Simulation summary

Q: What does r2SCAN meta-GGA give for La2CoIrN in P4/mmm?
A: The absolute local spin moment on Co including SOC is 1.59 μB and the absolute local spin moment on N including SOC is 0.16 μB.